Calculated properties

When AlCu (space group Pmma) is calculated with SevenNet-0 (machine-learned potential), the volume of the unit cell (4 atoms) is 53.26 Å³ and the volume per atom is 13.32 Å³.
When ZrSn₂TiO₈ (space group I4̄, No. 82) is calculated with SevenNet-0 (machine-learned potential), the volume of the unit cell is 274.4 Å³ and the number of formula units Z is 2.
We ran r²SCAN on L12 LuPt₃ and found that its volume of the unit cell is 66.59 Å³ and its number of atoms in the cell is 4.
When Ca₆SnSbO₂ (space group Fm3̄m, No. 225) is calculated with r²SCAN, the volume of the unit cell is 886.0 Å³ and the number of formula units Z is 4.
We ran vdW-DF-cx on LiSbO₃ (space group R3̄, No. 148) and found that its volume of the unit cell (hexagonal axes, Z = 6) is 351.7 Å³ and its volume per atom is 11.72 Å³.
When YInWO6 (space group P42nm) is calculated with r²SCAN, the volume of the unit cell is 232.9 Å³ and the number of atoms in the cell is 18.
When MgAl₃B₈ (space group P6/mmm, No. 191) is calculated with r²SCAN, the volume of the unit cell is 103.8 Å³ and the number of atoms in the cell is 12.
We ran GGA-PBEsol on ZnSbP (space group R3m, No. 160) and found that its volume of the unit cell (hexagonal axes) is 178.8 Å³ and its number of atoms in the cell is 9.
When BP (space group Fmm2, No. 42) is calculated with GFN1-xTB (tight binding), the volume of the unit cell is 128.4 Å³, the number of formula units Z is 4 and the volume per atom is 16.05 Å³.
When Mg₂ZnGa₅ (space group Cmmm, No. 65) is calculated with HSE06, the volume of the unit cell (Z = 2) is 288.2 Å³.
When Ca₆Zn₅Sn (space group Immm, No. 71) is calculated with HSE06, the volume of the unit cell (Z = 2) is 624.5 Å³.
When U5Co6B2 (space group P6/mmm) is calculated with r²SCAN, the volume of the unit cell (Z = 1) is 177.8 Å³ and the volume per atom is 13.68 Å³.
When L10 PdPt is calculated with GGA-PBE, the volume of the unit cell (2 atoms) is 30.78 Å³.
We ran GGA-PBEsol on scheelite-type SrWO₄ and found that its volume of the unit cell (24 atoms) is 347.7 Å³.
When MgCu (space group Cmcm) is calculated with LDA, the volume of the unit cell (Z = 4) is 120.6 Å³ and the volume per atom is 15.08 Å³.
When Mg₅InGa (space group P4/mmm, No. 123) is calculated with optB86b-vdW, the volume of the unit cell is 157.8 Å³, the number of formula units Z is 1 and the volume per atom is 22.54 Å³.
When InGa₅AlP₇ (space group R3m, No. 160) is calculated with PET-OMat-S (machine-learned potential), the volume of the unit cell (hexagonal axes) is 908.2 Å³, the number of atoms in the cell is 42 and the volume per atom is 21.62 Å³.
We ran GGA-PBE on ordered Mg₀.₂₅Zn₀.₇₅O (space group I4̄2m, No. 121) and found that its volume of the unit cell is 196.4 Å³ and its number of atoms in the cell is 16.
When HoMoB₄ (space group Pbam, No. 55) is calculated with r²SCAN, the volume of the unit cell (Z = 4) is 251.3 Å³.
When AsS (space group P6₃mc, No. 186) is calculated with SCAN+rVV10, the volume of the unit cell is 93.83 Å³, the number of atoms in the cell is 4 and the volume per atom is 23.46 Å³.
When La₄Ga₂O (space group I4/mmm, No. 139) is calculated with r²SCAN, the volume of the unit cell is 389.5 Å³ and the number of formula units Z is 2.
We ran SevenNet-l3i5 (machine-learned potential) on Co₂Zn₂Ni₃ (space group R3m, No. 160) and found that its volume of the unit cell (hexagonal axes, Z = 3) is 245.4 Å³.
When RbZnIF2 (space group Cmcm) is calculated with r2SCAN+rVV10, the volume of the unit cell (20 atoms) is 518.2 Å³.
We ran MACE-MPA-0 (machine-learned potential) on KB₂NbO₆ (space group R3̄, No. 148) and found that its volume of the unit cell (hexagonal axes) is 401.5 Å³ and its number of atoms in the cell is 30.